DFT results

Calculations on Fr<sub>2</sub>NaPbF<sub>6</sub> in Fm-3m with r2SCAN yield an electron effective mass for density of states calculations of 2.4 m_0, a N<sub>C</sub> (300 K) of 9.3e+19 cm⁻³, a m<sub>h</sub>* of 6.6 m_0, a hole density-of-states effective mass of 6.3 m_0, a valence band effective density of states N<sub>v</sub> at 300 K of 4e+20 cm⁻³ and a VB1–VB2 splitting in the spin channel of the VBM of 2.64 eV.
With r2SCAN, we obtain for Ca<sub>7</sub>TaSi<sub>2</sub>N<sub>9</sub> in P2<sub>1</sub>/m an electron effective mass for density of states calculations of 0.90 m_0, a N<sub>C</sub> (300 K) of 2.1e+19 cm⁻³, an energy offset of the second conduction band from the first of 0.35 eV, a m<sub>h</sub>* of 1.3 m_0, a hole density-of-states effective mass of 3.1 m_0 and a valence band effective density of states N<sub>v</sub> at 300 K of 1.4e+20 cm⁻³.